DFT results

Crystal, Space group, Theory, Remark, Result
HgTi, "P4/mmm, tetragonal", r2SCAN, -, conventional cell volume (Z = 1) 37.20 Å³
O₂SnZn, "P2₁/m, monoclinic", LDA, -, conventional cell volume (8 atoms) 115.5 Å³
Cs2P3, Fmmm, r2SCAN, -, conventional cell volume (40 atoms) 1453 Å³; volume per atom 36.33 Å³
Co₈Ta, "P3̄1m, trigonal", r2SCAN, -, conventional cell volume (9 atoms) 104.6 Å³; volume per atom 11.62 Å³
B1 GdN, -, HSEsol, -, conventional cell volume 120.5 Å³; number of formula units Z 4
C₂NTh₂, "C2/m, monoclinic", r2SCAN, -, conventional cell volume 163.1 Å³; number of atoms in the cell 10
HgPbSeTe, "Cm, monoclinic", r2SCAN, -, conventional cell volume 577.7 Å³; number of formula units Z 4
Mg₂S₃Zn, "Cc, monoclinic", HSEsol, -, conventional cell volume 511.0 Å³; number of atoms in the cell 24; volume per atom 21.29 Å³
Ag₂GeHgO₄, "Fmm2, orthorhombic", r2SCAN, -, conventional cell volume 486.8 Å³; number of atoms in the cell 32
Cl₆ITl, "R3̄m, rhombohedral", WC, -, "conventional cell volume (hexagonal axes, 24 atoms) 754.4 Å³"
Cs2HgSe2, Pbam, r2SCAN, -, conventional cell volume 420.1 Å³; number of atoms in the cell 10
BOs₂Sb, "P2₁, monoclinic", SevenNet-l3i5 (machine-learned potential), doubtful: it relaxed to a cell whose proportions differ from the given one's by over 8%, conventional cell volume (Z = 2) 127.2 Å³; volume per atom 15.90 Å³
Zr3AgAu5Al3, Imm2, LDA, -, conventional cell volume 413.2 Å³; number of atoms in the cell 24
Re₂Sc, "P6₃/mmc, hexagonal", r2SCAN, -, conventional cell volume (12 atoms) 205.7 Å³
Ni3Sn-type InTi₃, -, HSE12s, -, conventional cell volume 142.6 Å³; number of formula units Z 2; volume per atom 17.82 Å³
BaCaZr2O6, P4/mmm, MACE-MPA-0+D3(BJ) (machine-learned potential), -, conventional cell volume 146.7 Å³; number of formula units Z 1